Computed values

Pb4Bi2O (I4/mmm, tetragonal) by BLYP -> average volume per atom 32 Å^3/atom
Cs2NaSbSe4 (I-42m) by vdW-DF3-opt1 (remark: without LO-TO splitting) -> highest-frequency Γ mode without LO–TO splitting 237 cm-1
TiVF6 (R-3, rhombohedral) by r2SCAN+U -> single-crystal elastic constant C15 -4.9 GPa
Ba3Al2(HPO3)6 (R-3, rhombohedral) by r2SCAN meta-GGA -> theoretical E_gap 6.1 eV
Li2YCuP2 (P3m1) by r2SCAN meta-GGA -> density 4.14 g/cc, decomposition energy (negative if stable) 1 meV/atom, cohesive energy 4.04 eV per atom
Bi2HfO4S (P21/c, monoclinic) by r2SCAN+rVV10 -> K0 118 GPa
NdHO (F-43m, cubic) by r2SCAN+rVV10 (remark: 4f moments left out) -> net spin moment 0.0 μB/atom
La3Co2Sn3 (C2/m, monoclinic) by r2SCAN meta-GGA -> DOS at EF 0.49 per eV per atom
Ra2BiNbO6 (R-3) by HSE06 hybrid DFT -> theoretical E_gap 3.4 eV
RbNa2P (R3m, rhombohedral) by DFT-LDA -> average DOS within approximately ±0.2 eV of the Fermi level 0.235 states/eV per atom, average band velocity magnitude at EF 1.288 10⁵ m/s
BaMg2Ti2O7 (Cmm2) by DFT (PBEsol) (remark: doubtful) -> electron effective mass 1.15 m0
Ca3Ni7Zn2 (R-3m) by r2SCAN meta-GGA -> mean Ca Bader volume 12.7 Å³, mean Ni Bader volume 15.9 Å³, mean Zn Bader volume 13.8 Å³
anti-bixbyite Mg3P2, point defect V_P, site 8a at 0 0 0 by r2SCAN with HSE06 band edges -> emission bandwidth at 300 K for electron capture by a center of charge +2 0.40 eV
CaMnFeF6 (P42nm, tetragonal), at 300 K by r2SCAN+U -> frequency at 50% cumulative lattice thermal conductivity 68 cm-1, frequency at 90% cumulative lattice thermal conductivity 198 cm-1
MgV8O20 (Pm, monoclinic) by r2SCAN+U+rVV10 -> normalized volume derivative of the magnetic moment, (V/M)(dM/dV) 0.26, bulk modulus B 47.9 GPa
I-42d MgGeAs2(100)/Fm-3m ZrO2(111) junction by r2SCAN+rVV10 -> work of separation per unit area 0.87 J/m^2, shortest distance across the interface 1.97 Å, potential step due to the interface dipole 0.60 eV
Al6C3N2 (R-3m, rhombohedral), point defect Cu_Al (next to 3 C), 4.17% Cu by PBEsol+DMFT -> largest paramagnetic-state d-shell local moment at long times 0.028 μ_B, maximum equal-time d-shell moment 0.568 μ_B
Ba2Ca2BiSbS (I4mm, tetragonal) by HSE06 + SOC -> undoped Seebeck coefficient α at 300 K (scattering rate ∝ DOS) -395 μV/K, undoped Seebeck coefficient α at 600 K (scattering rate ∝ DOS) -232 μV/K, undoped Seebeck coefficient α at 900 K (scattering rate ∝ DOS) -166 μV/K
GeSi14C15 (Cm, monoclinic), point defect B_C by the study of a defect (r2SCAN+rVV10, against HSE06's band edges) -> defect formation energy at mid-gap under the most favorable growth conditions 1.90 eV
Mg2NbN3 (C2/c, monoclinic), at 300 K by r2SCAN meta-GGA -> median group velocity of heat-carrying phonons along the direction of lowest thermal conductivity 2.7 km/s, median phonon lifetime (heat-carrying modes, minimum-κ direction) 21 ps
Ca2NiRhSi2 (P-4m2) by r2SCAN meta-GGA -> bare intraband plasma frequency ħω_p 3.92 eV, minimum unscreened plasma energy over polarizations 3.10 eV, lowest bulk plasmon energy 14.67 eV, localized surface plasmon resonance quality factor −ε1/ε2 at 633 nm 0.09, αs (opaque sample) 46 %, visible light transmission (VLT) through a 10 nm film 34 %
Ca4TiN4 (P-1, triclinic), point defect C_N, site 2i at 0.12 0.17 0.57 by HSE06 hybrid DFT -> donor level (1+/0) above Ev 0.67 eV, donor level (1+/0) below Ec 1.82 eV, acceptor level (0/1-) above Ev 1.34 eV, acceptor level (0/1-) below Ec 1.14 eV
Mn2Fe3Cr(PO4)6 (P1, triclinic) by r2SCAN+U -> electron effective mass 10.00 m0
MgP2 (P43212, tetragonal), point defect C_P, site 8b at 0.02 0.02 0.63 by r2SCAN with HSE06 band edges -> emission bandwidth at 300 K for electron capture by a center of charge 0 0.34 eV
NiPd4Ag2 (Cmmm, orthorhombic) by r2SCAN + SOC -> orbital moment of Ni for c-axis magnetisation 0.065 μ_B, orbital moment μL of Ni for spins parallel to the a axis 0.065 μ_B
Cs3FeCl5 (I4/mcm, tetragonal) by r2SCAN+U+rVV10 -> m*_DOS (electrons) 12 m0, conduction band effective density of states Nc at 300 K 1.1e+21 cm⁻³, CB1–CB2 separation within the CBM spin channel 0.00 eV, energy distance to the bottom of the conduction band of opposite spin 1.25 eV, valence band DOS mass 12 m0, 300 K effective density of valence-band states NV 1e+21 cm⁻³
WIr8 (I4/mmm, tetragonal) by r2SCAN meta-GGA (remark: without LO-TO splitting) -> highest-frequency Γ mode without LO–TO splitting 203 cm-1
ordered Ba1.5Sr0.5MgSi2O7 (Cm, monoclinic), at 600 K by r2SCAN meta-GGA -> a-axis κph within one 100 nm crystallite 1.8 W/(m·K), intragranular κ_lat along the b axis (grain size 100 nm) 1.8 W/(m·K), lattice thermal conductivity along the c axis within a single 100 nm grain 1.1 W/(m·K)
ordered Mg2Hf0.5Zr0.5Pb (P4/mmm, tetragonal) by r2SCAN meta-GGA -> average volume per atom 22 Å^3/atom
MgZn2F6 (P42/mnm, tetragonal) by HSE06 hybrid DFT -> high-frequency dielectric constant 2.17, n 1.47, linear birefringence 0.026, R (below Eg) 0.036, αe 6.80 Å³ per formula unit
amorphous Te33.33O66.67, point defect Cu_i, mean over sites by HSE06 hybrid DFT (remark: this method failed its lab check; a learned potential made the glass; the carrier often lies away from the defect) -> triple donor level (3+/2+) above Ev 0.87 eV, triple donor level (3+/2+) below Ec 3.05 eV, transition level (3+/1+) above Ev 1.25 eV, transition level (3+/1+) below Ec 2.67 eV
Co2Si(P2O7)2 (C2/c) by r2SCAN+U -> Néel transition temperature 2.2 K, magnetic transition temperature from mean-field theory (MFT) 6.6 K, Weiss constant θ -4.1 K, total magnon bandwidth W_mag 1.3 meV, maximum magnon velocity 0.37 km/s